Simulation summary

Bi₁₇Sc₆O₃₆B (P1) was studied in r²SCANh, where its total magnetic moment per atom equals 0.0 μB/atom.

Within r2SCAN, the manganese cobalt silicide Mn₃Co₃Si₂ (R3m) is found to have a total magnetic moment per atom of 1.0 μB/atom.

Within r2SCAN, CuV2S4 (F-43m) is found to have a total magnetic moment per atom of 0.4 μB/atom.

Na₂Cu₃(SeO₃)₄·4H₂O (P2₁/c) was studied in r2SCAN, where its total magnetic moment per atom equals 0.0 μB/atom.

Sr3Sc2O5Cl2 (I4/mmm) was studied in r2SCAN, where its total magnetic moment per atom equals 0.0 μB/atom.

the yttrium vanadium oxide Y₃VO₆ (Ia-3) was studied in r²SCAN+U+rVV10 (remark: the magnetic order is undecided), where its total magnetic moment per atom equals 0.2 μB/atom.

the mercury tungsten iodide HgWI₆ (P-1) was studied in HSE06+D3 (remark: the magnetic order is undecided), where its total magnetic moment per atom equals 0.0 μB/atom.

Within r²SCAN+D4, La4310 (La₄Ni₃O₁₀) (Cmce) is found to have a total magnetic moment per atom of 0.2 μB/atom.

Within r2SCAN, the titanium manganese boride Ti₃MnB₄ (Pmmm) (remark: the magnetic order is undecided) is found to have a total magnetic moment per atom of 0.0 μB/atom.

Ni4AuGa (C2/m) was studied in r2SCAN, where its total magnetic moment per atom equals 0.3 μB/atom.

Heusler MnCo2Si (Fm-3m) was studied in PBEsol, where its total magnetic moment per atom equals 1.2 μB/atom. Experimentally, MnCo2Si (Fm-3m) has a saturation moment per atom of 1.27 μB.

SrNiAl4Si2 (P4/mmm) was studied in r2SCAN, where its total magnetic moment per atom equals 0.0 μB/atom.

Within HSE06+D3, ScAsTe₃ (R3m) is found to have a total magnetic moment per atom of 0.0 μB/atom.

the calcium gold gallium oxide CaAuGaO₄ (P2₁/c) was studied in r2SCAN, where its total magnetic moment per atom equals 0.0 μB/atom.

Within PBEsol, the Pt-Co-Pd-Ni compound PtCo₂PdNi₄ (Pmmm) is found to have a total magnetic moment per atom of 0.9 μB/atom.

EuNaAsS₄ (Ama2) was studied in r2SCAN, where its total magnetic moment per atom equals 0.0 μB/atom.

the W-Cr-Fe compound W₂CrFe (Fm-3m) was studied in v2-sregTM, where its total magnetic moment per atom equals 0.4 μB/atom.

PdS₂Cl₆ (P-1) was studied in rev-vdW-DF2, where its total magnetic moment per atom equals 0.0 μB/atom.

the Cr-Fe-Ga compound CrFe₂Ga (F-43m) was studied in PBEsol (remark: doubtful), where its total magnetic moment per atom equals 0.6 μB/atom. As measured, CrFe2Ga (L2_1, Fm-3m) has a saturation moment per atom of 0.65 μB.

YRu2O6 (P-31m) was studied in r2SCAN, where its total magnetic moment per atom equals 0.0 μB/atom.

Within r²SCAN+rVV10, the cesium silver plutonium bromide CsAgPuBr₅ (C2/c) is found to have a total magnetic moment per atom of 0.6 μB/atom.

Ag4ICl8 (C2/m) was studied in r²SCAN+rVV10, where its total magnetic moment per atom equals 0.0 μB/atom.

La6FeCu2 (P21/c) was studied in r2SCAN, where its total magnetic moment per atom equals 0.0 μB/atom.

Within HSE06, nickel perrhenate (NiRe₂O₈) (P-3m1) (+1% (0001) biaxial strain) is found to have a total magnetic moment per atom of 0.2 μB/atom.

Within r2SCAN, the magnesium hafnium oxide Mg₄HfO₆ (C2) is found to have a total magnetic moment per atom of 0.0 μB/atom.

the vanadium iron antimonide VFeSb (P6₃/mmc) (-1.5% [1-100] uniaxial strain) was studied in MS-PBEl (remark: doubtful), where its total magnetic moment per atom equals 0.5 μB/atom.

the scandium silicide Sc₄Si₃ (I-43m) was studied in r2SCAN, where its total magnetic moment per atom equals 0.0 μB/atom.

Within r²SCAN+SOC, L12 MnNi3 (Pm-3m) (-2% uniaxial strain along [001]) is found to have a total magnetic moment per atom of 1.4 μB/atom. In the lab, unstrained Ni0.75Mn0.25 (Pm-3m) shows a saturation moment per atom of 1.02 μB (atomically ordered).

Within PBEsol, the lanthanum copper manganese sulfide La₄Cu₆MnS₁₀ (P-1) (remark: in its own antiferromagnetic order) is found to have a total magnetic moment per atom of 0.0 μB/atom.

Within r²SCAN0, NaCl-type cerium monosulfide (remark: in its own antiferromagnetic order) is found to have a total magnetic moment per atom of 0.0 μB/atom.

Within PBEsol, the Fe-Co compound FeCo₈ (I4/mmm) (+1.6% [100] uniaxial strain) is found to have a total magnetic moment per atom of 1.7 μB/atom.

Within r²SCAN+U, the potassium lead uranium bromide KPb₂UBr₈ (P2/m) is found to have a total magnetic moment per atom of 0.2 μB/atom.